WPaO₄ (I-4m2)
functional: HSE
calculated minimum vertical gap between the valence and conduction bands: 1.91 eV

AlCu₃ (P6₃/mmc)
functional: HSE
remark: doubtful: it includes the strain energy of another functional's geometry
total energy with respect to the Fm-3m structure: -5.03 meV per atom

ScTbTl₂Te₄ (P2/m)
functional: r²SCAN+rVV10
CBM effective mass: 0.84 m_0

LaPtSi (I41md), -1% biaxial strain in the (001) plane
functional: DFT-LDA
atomic volume: 21.0 Å3/atom

Sn3(PO4)F3 (R3)
functional: r²SCAN
ΔE_hull: 0.0 meV per atom
cohesion energy: 4.64 eV/atom
ρ: 4.41 g/cm^3
ΔHf (incl. SOC): -2.161 eV/atom

Rh₂MgSc₃ (P4/mmm)
functional: r²SCAN
position of the reflectivity dip: 420 nm
dip reflectance: 33 %

ScPdB (Fmmm)
functional: r²SCAN
net magnetic moment μ: 0.00 Bohr magnetons per atom

weberite FeNiNa₂F₇, Co on the Ni site, site fraction 1/4
functional: PBEsol+DMFT
remark: not the ground state
highest long-lived on-site d-electron moment in the paramagnetic (PM) phase: 4.832 μB
maximum short-time (τ = 0) d-shell moment: 4.848 μB

CuLiNa₃TeO₆ (C2)
functional: HSE
maximum absolute site-projected moment within Cu spheres: 0.75 μB

W₂B in contact with Ge(001)
functional: r²SCAN with HSE06 band edges
remark: this method failed its lab check
Schottky barrier height for electrons: 0.57 eV
Schottky barrier height for holes: 0.08 eV

Ga₂Ni₄Ba (P4₂/mnm)
functional: r²SCAN
magnetic moment on the nickel atom: 0.35 μB

C₁₆H₁₆N₂O₃S (P-1)
functional: r²SCAN+rVV10
CBM effective mass: 20.00 m_0

gallium telluride (GaTe) (R-3m)
functional: HSE06 + spin-orbit coupling
Seebeck coefficient at zero doping and 600 K with 1/τ(E) ∝ DOS(E): 210 uV/K
Seebeck coefficient at zero doping and 900 K with 1/τ(E) ∝ DOS(E): 113 uV/K

double perovskite calcium orthotellurate, hole carriers
functional: HSE06 + spin-orbit coupling
300 K Seebeck coefficient when doped to 1e+18 carriers per cubic centimeter: 772 uV/K
300 K Seebeck coefficient when doped to 1e+19 carriers per cubic centimeter: 573 uV/K
300 K Seebeck coefficient when doped to 1e+20 carriers per cubic centimeter: 376 uV/K
300 K Seebeck coefficient when doped to 1e+21 carriers per cubic centimeter: 185 uV/K

Cu2TiTe3 (C2/m)
functional: r²SCAN
absorptance averaged over the solar spectrum in the opaque limit: 58 %
VLT (10 nm film): 31 %
bandwidth of hyperbolic dispersion: 0.00 eV
mean imaginary part of the interband dielectric function from 800 to 2500 nm: 11

V₂O₃F (Amm2), absolute temperature 600 K
functional: r²SCAN+U
κ_lat: 7.9 W m-1 K-1
lattice thermal conductivity κ_pure of isotopically pure material: 7.9 W m-1 K-1
lattice thermal conductivity including grain-boundary scattering (100 nm grains): 6.4 W m-1 K-1
thermal diffusivity due to phonons: 2.2 mm²/s
CV per unit volume: 3.67 MJ/(m³ K)
heat-capacity-weighted mean anharmonic linewidth relative to frequency (%): 2.8